Simulation summary

Crystal, Space group, Case, Functional, Tensile surface stress averaged over directions [N/m]
ZrAs, Fm-3m, "(100) surface, ending in ZrAs over ZrAs", r2SCAN, 2.3
tetragonal In3 La4 Zn1(110), P4/mmm, "outermost layer In3 La4 Zn1, subsurface In3 La4 Zn1", r2SCAN, 1.8
high-temperature tetragonal La2NiO4(001), -, "outermost layer O, subsurface La", r2SCAN+U, 4.6